cubic CdTe(110)/tetragonal InGaSb$_2$(112) [zincblende (110)] heterostructure, lattice match 2; r²SCAN+rVV10 (remark: not checked against measurements); valence band offset of CdTe with respect to InGaSb$_2$ -0.73 eV; conduction band offset of CdTe with respect to InGaSb$_2$ 0.34 eV
F-43m SiC(110) on Fd-3m CoCr2O4(110); r²SCAN+rVV10 with HSE06 band edges; valence band offset of SiC with respect to CoCr$_2$O$_4$ 1.20 eV; conduction band offset of SiC with respect to CoCr$_2$O$_4$ -0.43 eV
cubic LaAlO$_3$(110)/tetragonal InGaSb$_2$(100) [zincblende (110)] heterostructure; r²SCAN+rVV10 with HSE06 band edges; valence band offset of LaAlO$_3$ with respect to InGaSb$_2$ -3.33 eV; conduction band offset of LaAlO$_3$ with respect to InGaSb$_2$ 1.43 eV
orthorhombic BaB$_2$Se$_6$(001)/rhombohedral RbNdS$_2$(10$\bar{1}$1) heterostructure; r²SCAN+rVV10 with HSE06 band edges (remark: 4f levels left out); valence band offset of BaB$_2$Se$_6$ with respect to RbNdS$_2$ -0.39 eV; conduction band offset of BaB$_2$Se$_6$ with respect to RbNdS$_2$ -0.88 eV